DFT results

1. MgFe3O(PO4)3 [P21/m]: r2SCAN+U effective mass of electrons 3.60 m_e